Simulation summary

crystal, symmetry, functional, result
NaBi2, "Fd-3m, No. 227", PET-OMat-S (machine-learned potential), cell volume (Z = 8) 831.9 Å³; volume per atom 34.66 Å³
YSn3Sb4, "Pm-3m, No. 221", DFT (r2SCAN), cell volume 238.0 Å³; number of formula units Z 1
C2H14N2O16P4Sc2, P2/c, r2SCAN+rVV10, cell volume (80 atoms) 730.4 Å³
Mn3Al5, "Cmmm, No. 65", DFT (PBEsol), cell volume (16 atoms) 214.2 Å³; volume per atom 13.38 Å³